Simulation summary

AgBSe₂ [Cm, No. 8]
functional: r²SCAN+rVV10 shifted to the HSE06 gap
principal index of refraction at λ = 589 nm with vibration direction 7° from c: 2.73
refractive index nb at 589 nm: 2.76
refractive index at 589 nm nearly parallel to a*: 3.02

RbBSe3 [P21/c], O on Se's site, site 4e at 0.04 0.69 0.86, in the growth that favours it most
functional: r²SCAN+rVV10 with HSE06 band edges
remark: further charges may be stable
formation energy with the Fermi level at midgap: 0.90 eV